Computed values

Formula; Symmetry; Case; Functional; Result
Mg3Cu2Al; Fd-3m; -; r²SCAN; "interband ε2 (3 eV) 9.3; interband ε2 (5 eV) 3.0"
Cs3Mg2SnCl9; P-3m1, #164; -; r2SCAN+rVV10; "electron density of states mass 0.47 m_e; effective density of conduction states at 300 K 8.1e+18 per cm³; distance to the next conduction band 0.44 eV; hole mass 2.0 m_e; hole density of states mass 4.9 m_e; effective density of valence states at 300 K 2.8e+20 per cm³"
SrSiO3; Pm-3m; -1.5% uniaxial strain along [110]; AM05; computed smallest direct gap 3.486 eV
VFe4Pd; F-43m, #216; -; r²SCAN; states at the Fermi level 0.53 per eV per atom
CsZnScTe2Se; Cmcm, #63; -; HSE06; computed band gap 1.82 eV
Na4WO5; P-1, #2; -; r²SCAN; "hole mass (at 2° from b) 10 m_e; hole mass (at 12° from a) 36 m_e"
TaSe2; P63mc; -; r2SCAN+rVV10; "interband ε2 (0.5 eV) 11; interband ε2 (0.75 eV) 13; interband ε2 (1 eV) 16; interband ε2 (1.25 eV) 15; interband ε2 (1.5 eV) 9.8; interband ε2 (2 eV) 3.8"
Co2AlSi; Fm-3m; spins alternating (110) planes; HSE06; magnetic moment 0.00 μB per atom